Calculated properties

SrPdAuAl2 in P4/nmm by r2SCAN meta-GGA -> mean net atomic charge of Sr from Bader analysis 1.41 e, mean net atomic charge of Pd from Bader analysis -1.71 e, mean net atomic charge of Au from Bader analysis -2.74 e, mean net atomic charge of Al from Bader analysis 1.52 e
CaCu5In2 in Immm by r2SCAN meta-GGA -> mean net atomic charge of Ca from Bader analysis 1.39 e, mean net atomic charge of Cu from Bader analysis -0.32 e, mean net atomic charge of In from Bader analysis 0.11 e
C12H15N2O4Re in P-1 by r2SCAN+rVV10 -> mean net atomic charge of N from Bader analysis -1.32 e, mean net atomic charge of H from Bader analysis 0.09 e, mean net atomic charge of Re from Bader analysis 2.89 e, mean net atomic charge of C from Bader analysis 0.19 e, mean net atomic charge of O from Bader analysis -0.95 e
Ac4SiS3 in I4/mmm by r2SCAN+rVV10 -> mean net atomic charge of Ac from Bader analysis 1.73 e, mean net atomic charge of Si from Bader analysis -2.11 e, mean net atomic charge of S from Bader analysis -1.60 e
NaYMnWO6 in P21 by r2SCAN+U -> mean net atomic charge of Na from Bader analysis 0.89 e, mean net atomic charge of Y from Bader analysis 2.26 e, mean net atomic charge of Mn from Bader analysis 1.58 e, mean net atomic charge of W from Bader analysis 3.16 e, mean net atomic charge of O from Bader analysis -1.31 e
TbRh3B2 in P6/mmm by r2SCAN meta-GGA -> mean net atomic charge of Tb from Bader analysis 1.63 e, mean net atomic charge of Rh from Bader analysis -0.48 e, mean net atomic charge of B from Bader analysis -0.10 e
cesium tetrafluoroberyllate in Pnma by r2SCAN meta-GGA -> mean net atomic charge of Cs from Bader analysis 0.92 e, mean net atomic charge of Be from Bader analysis 1.78 e, mean net atomic charge of F from Bader analysis -0.91 e
C12H15Cl3 in P-1 by r2SCAN+rVV10 -> mean net atomic charge of C from Bader analysis 0.01 e, mean net atomic charge of H from Bader analysis 0.05 e, mean net atomic charge of Cl from Bader analysis -0.31 e
Ba2AuZn3Al4 in P-4m2 by r2SCAN meta-GGA -> mean net atomic charge of Ba from Bader analysis 1.20 e, mean net atomic charge of Au from Bader analysis -1.93 e, mean net atomic charge of Zn from Bader analysis -0.92 e, mean net atomic charge of Al from Bader analysis 0.57 e
PdPt3Te8 in C2/m by r2SCAN+rVV10 -> mean net atomic charge of Pd from Bader analysis -0.17 e, mean net atomic charge of Pt from Bader analysis -0.45 e, mean net atomic charge of Te from Bader analysis 0.19 e
SrCaCoN2 in C2/m by r2SCAN meta-GGA -> mean net atomic charge of Sr from Bader analysis 1.42 e, mean net atomic charge of Ca from Bader analysis 1.42 e, mean net atomic charge of Co from Bader analysis 0.48 e, mean net atomic charge of N from Bader analysis -1.66 e
MgCu8Ga3 in P3m1 by r2SCAN meta-GGA -> mean net atomic charge of Mg from Bader analysis 1.62 e, mean net atomic charge of Cu from Bader analysis -0.26 e, mean net atomic charge of Ga from Bader analysis 0.15 e